Formula; Space group; Case; Theory; Remark; Result
tetragonal ordered SrIn1.5Ga2.5; #115; -; r2SCAN; -; "dNN(Ga–Ga) 2.65 Å; shortest In–Ga distance 2.66 Å; dNN(In–In) 2.86 Å; shortest Sr–Ga distance 3.45 Å"
monoclinic CsICl4; #15; -; HSE06; -; theoretical band gap 3.48 eV
Tm6UO12; R-3; O vacancy, site 18f at 0.03 0.22 0.4; r²SCAN with HSE06 band edges; further charges may be stable; free-to-bound emission linewidth at 300 K (hole capture in charge state +1) 0.59 eV
Gd10Si8O3; P6/mmm; -; r2SCAN; -; "magnetization 1.61 T; DOS spin polarization at EF 36 %"
monoclinic Pt4SrAs6; #15; -; r²SCAN with spin–orbit coupling; The undoped crystal's own electrons and holes change the coefficient by 10 μV/K or more up to 10¹⁹ per cm³ at 600 K and up to 10²⁰ at 900 K, and the second set's often at heavier doping and lower temperature too. Those values, of which some even have their sign reversed, hang on the gap, and on giving electrons and holes the same relaxation time. r2SCAN usually makes a gap too narrow. HSE06 gives these bands a gap of 0.49 eV; "intrinsic Seebeck coefficient at 300 K with DOS scattering -348 uV/K; intrinsic Seebeck coefficient at 600 K with DOS scattering -243 uV/K; intrinsic Seebeck coefficient at 900 K with DOS scattering -194 uV/K"
tetragonal Li12Na2KCsSi4O16; #87; p-type conduction; HSE06 with spin–orbit coupling; -; "absolute Seebeck coefficient S(T = 300 K) at doping level N = 1e+18 cm⁻³ 699 uV/K; absolute Seebeck coefficient S(T = 300 K) at doping level N = 1e+19 cm⁻³ 501 uV/K; absolute Seebeck coefficient S(T = 300 K) at doping level N = 1e+20 cm⁻³ 304 uV/K; absolute Seebeck coefficient S(T = 300 K) at doping level N = 1e+21 cm⁻³ 121 uV/K"
orthorhombic InAsSe; #62; -; Kwant, on bands from HSE06 with spin-orbit coupling; -; "tunnel diode peak current density JP 1.8 log₁₀ of A/cm²; zero-bias tunneling resistance -3.7 log₁₀ of Ω cm²; reverse tunneling current at VR = 0.3 V 4.38 log₁₀ of A/cm²"
tetragonal Al3Pt4ScSr2; #115; -; r2SCAN; -; "width of the photon-energy range with hyperbolic dispersion 0.00 eV; mean ε2 over 800–2500 nm (interband only, no Drude term) 35"
Na3CoSc3O8; R-3m; -; r²SCAN+U; -; formation energy per atom -2.72 eV per atom
NaV3O8; P21/m; -; r2SCAN; -; formation energy per atom -2.50 eV per atom
orthorhombic ordered Cd0.6Hg0.4Te; #44; -; Stillinger-Weber (force field); -; "arithmetic mean of the Voigt and Reuss shear moduli 17.57 GPa; E_VRH 46.32 GPa; Poisson's ratio (Voigt–Reuss–Hill average) 0.318; longitudinal sound velocity vl (polycrystalline) 3.125 km s⁻¹; polycrystalline shear wave velocity 1.613 km s⁻¹; Debye temperature derived from elastic moduli 166.2 K"
orthorhombic Na2LuMoO8P; #73; H_i, defect formation energy minimized over growth conditions; r²SCAN with HSE06 band edges; further charges may be stable; defect formation energy E^f for a mid-gap Fermi level 0.25 eV
monoclinic ZnNa2GeO4; #7; -; r2SCAN; signs depend on the cell's orientation; "piezoelectric strain tensor component d11 16.9 pC/N; piezoelectric strain tensor component d12 1.5 pC/N; piezoelectric strain tensor component d13 -14.5 pC/N; piezoelectric strain tensor component d15 1.4 pC/N; piezoelectric strain tensor component d24 -1.1 pC/N; piezoelectric strain tensor component d26 -14.9 pC/N"
Sc4NbTe4; C2/m; -; r2SCAN; -; lowest optical phonon frequency at Γ (imaginary shown as negative) 58.83 1/cm
Y2Ni4GeSb3; P-4m2; -; r2SCAN; -; "principal EFG component Vzz at the Y site 1.09 ×10²¹ V/m²; EFG asymmetry parameter η at the Y site 0.61; principal EFG component Vzz at the Ge site -9.32 ×10²¹ V/m²; EFG asymmetry parameter η at the Ge site 0.00; absolute value of the nuclear quadrupole coupling constant of germanium 44.2 MHz; highest nuclear quadrupole resonance frequency of germanium 7.36 MHz"
Ta4Mo2C3; P3m1; -; PBEsol; -; formation energy per atom -0.51 eV per atom
rhombohedral Zn2Cu7Y3; #166; -; r2SCAN; -; "Y 4d partial density of states at the Fermi level per eV per Y atom 1.06; Cu 3d partial density of states at the Fermi level per eV per Cu atom 0.12; Zn 3d partial density of states at the Fermi level per eV per Zn atom 0.013"
monoclinic Bi2Ba2O2Se3; #12; CB electrons; HSE06 with spin–orbit coupling; -; "absolute Seebeck coefficient S(T = 600 K) at doping level N = 1e+18 cm⁻³ -628 uV/K; absolute Seebeck coefficient S(T = 600 K) at doping level N = 1e+19 cm⁻³ -430 uV/K; absolute Seebeck coefficient S(T = 600 K) at doping level N = 1e+20 cm⁻³ -232 uV/K; absolute Seebeck coefficient S(T = 600 K) at doping level N = 1e+21 cm⁻³ -43 uV/K"
tetragonal RhNi4Y2Ge3; #115; -; r2SCAN; -; "single-crystal elastic constant C11 184 GPa; single-crystal elastic constant C12 100 GPa; single-crystal elastic constant C13 135 GPa; single-crystal elastic constant C33 188 GPa; single-crystal elastic constant C44 49.8 GPa; single-crystal elastic constant C66 43.4 GPa"
monolayer SnSe on a NiSi2(110) electrode; -; -; r²SCAN+rVV10; -; "unrelaxed work of adhesion 0.722 J/m²; interface distance d 2.762 Å; contact work function 4.962 eV; sheet-induced vacuum level shift -0.606 eV"
tetragonal Pt9RhY2; #123; -; r2SCAN; -; "free-carrier plasma frequency 3.72 eV; rms electron group velocity at EF 3.22 ×10⁵ m/s; ρ0 × λ 13.6 ×10⁻¹⁶ Ω m²; smallest intraband plasma frequency 2.31 eV; highest plasma frequency ωp in any direction 4.26 eV; product of resistivity and electron mean free path along the most favourable axis 10.9 ×10⁻¹⁶ Ω m²"
rhombohedral AlSc2InSb4; #160; -; PBEsol; -; atomic volume 33.2 A^3/atom
tetragonal Ni12VAs3; #123; -; r2SCAN; -; formation energy per atom -0.14 eV per atom
La5B2N6; C2/m; (111) surface; r2SCAN; -; surface formation energy 1.04 J/m²
rhombohedral GaCd2Au; #160; -; PET-OMAD-S (machine-learned potential); -; lowest optical phonon frequency at Γ (imaginary shown as negative) 66.01 1/cm
monoclinic yttrium oxytungstate; #13; p-type conduction; r²SCAN with spin–orbit coupling; The holes are so heavy that they may hop rather than move in bands, which the calculation assumes; "absolute Seebeck coefficient S(T = 900 K) at doping level N = 1e+18 cm⁻³ 852 uV/K; absolute Seebeck coefficient S(T = 900 K) at doping level N = 1e+19 cm⁻³ 654 uV/K; absolute Seebeck coefficient S(T = 900 K) at doping level N = 1e+20 cm⁻³ 455 uV/K; absolute Seebeck coefficient S(T = 900 K) at doping level N = 1e+21 cm⁻³ 258 uV/K"
HfVTe4; P2/m; -; r²SCAN+rVV10; -; "average volume of hafnium atoms by Bader partitioning 14.5 Å³; average volume of vanadium atoms by Bader partitioning 11.9 Å³; average volume of tellurium atoms by Bader partitioning 37.0 Å³"
amorphous (HfO2)0.49(ZrO2)0.35(SiO2)0.16; -; -; r2SCAN; a learned potential made the glass; low-frequency dielectric constant 18.179
Sr3Ni4Cu4; I-43m; -; r2SCAN; -; "−ε′/ε″ (633 nm) 0.31; solar absorptivity of the opaque material 39 %; light transmittance τv of a 10 nm layer 30 %; mean ε2 over 800–2500 nm (interband only, no Drude term) 48"
hexagonal NiZr4C3; #194; -; r2SCAN; -; "CIE L* 78; CIELAB a* 2; CIE b* 8; C*ab 8"
tetragonal AgZrSc2; #123; -; r2SCAN; -; "volume-normalised absorption cross-section of a small spherical particle in water over 400–700 nm 20 μm²/μm³; volume-normalised absorption cross-section of a small spherical particle in water over 700–1350 nm 5.3 μm²/μm³"
P42/mnm RuO2(110) on I41md NbP(101); -; -; r²SCAN+rVV10; -; "separation work 2.83 J/m²; shortest distance across the interface 1.67 Å; contact potential difference (CPD) 0.98 eV"